First-principles data

Within r²SCAN, the Zr-Ni-Ga compound Zr2NiGa3 (Cm, monoclinic) is found to have a total spin moment per formula unit of 0.00 μB.
NbNi3P3 (Amm2) was studied in r2SCAN+rVV10, where its total spin moment per formula unit equals 0.00 μB.